r2SCAN+SOC predicts that VFe₁₄Ge (space group Cmmm, orthorhombic) has a spin magnetisation of 2.07 T.

r2SCAN+SOC predicts that Fe2Ni8As (space group C2/m) has a spin magnetisation of 1.02 T.

r2SCAN+SOC predicts that Cu₃CrS₄ (space group I4̄2m, tetragonal) has a spin magnetisation of 0.08 T.

r2SCAN+SOC predicts that C₃₀H₂₄MnN₄O₈ (space group P1̄, triclinic) has a spin magnetisation of 0.09 T.